{"compound": "As₃PZr₄", "space_group": "#164", "method": "r2SCAN meta-GGA", "L* (CIELAB colour)": 75, "CIELAB red-green coordinate a*": 2, "b* value": 9, "C*": 9}
{"compound": "Heusler MgNi₂Sb", "method": "r2SCAN meta-GGA", "Ni 3d contribution to N(EF) in states per eV per Ni atom": 0.47, "Sb 5s contribution to N(EF) in states per eV per Sb atom": 0.054, "Sb 5p contribution to N(EF) in states per eV per Sb atom": 0.36}
{"compound": "TiSn3SSe7", "space_group": "P3m1", "method": "HSE06+D3(BJ)", "electron effective mass [mₑ]": 0.59}
{"compound": "Na10EuSn12", "space_group": "I-43m", "method": "r²SCAN+U", "mean atomic spin moment of europium including its induced spin density [Bohr magnetons]": 6.98}
{"compound": "C₂₂H₂₈K₂O₁₄", "space_group": "#2", "method": "r²SCAN+rVV10", "bulk/shear modulus ratio": 2.48, "compressional wave velocity [km s⁻¹]": 4.60, "transverse sound velocity [km s⁻¹]": 2.35, "average sound velocity [km s⁻¹]": 2.64, "Debye temperature θD [K]": 372, "minimum lattice thermal conductivity [W m⁻¹ K⁻¹]": 1.2}
{"compound": "Sb₃Sr₂", "space_group": "#14", "method": "r²SCAN+rVV10", "electron effective mass along a direction 19° from [001] [mₑ]": 0.24, "me* at 19° from the (100) plane normal [mₑ]": 0.38, "electron mass parallel to the b-axis [mₑ]": 0.53}
{"compound": "Ba2BiInO6", "space_group": "Fm-3m", "method": "HSE06 with spin–orbit coupling", "m*_DOS (electrons) [mₑ]": 0.15, "300 K effective density of conduction-band states NC [cm^-3]": 1.4e+18, "effective mass of a hole (m*h) [mₑ]": 0.92, "hole DOS mass mdh [mₑ]": 5.2, "effective DOS Nv (T = 300 K) [cm^-3]": 3e+20}
{"compound": "Rb2NaMnO4", "space_group": "P21/m", "method": "HSE06 hybrid DFT", "computed largest gap near EF [eV]": 3.685, "computed HOMO-LUMO energy gap ΔEHL [eV]": 3.685, "maximum local spin moment [Bohr magnetons]": 1.633}